Computed values

formula & symmetry & case & theory & result \\
\hline
Cu3Au3Ta2Te8 & R3m & temperature: 600, bands: hse06, doping: 19 & Boltzmann transport at a constant relaxation time (r²SCAN's bands fitted to HSE06's, with spin-orbit coupling) & thermopower at 600 K for 10¹⁹ cm⁻³ hole doping within the constant scattering time approximation 355 μV K⁻¹; transport effective mass at a hole density of 10¹⁹ cm⁻³ and 600 K 0.52 m_e; complexity factor at 600 K under 10¹⁹ cm⁻³ hole doping 1.9; maximum p-type power factor at 600 K (τ = 10 fs) 18.2 μW/(cm K²); p-type PF_max (best axis, 600 K, τ = 10 fs) 20.0 μW/(cm K²); ratio of the maximum p-type power factor along the best axis to the worst-axis power factor at the same carrier concentration and 600 K 1.4 \\
Ir7Zn5B3 & Pmma & - & DFT (r2SCAN) & bulk modulus B_0 241 GPa \\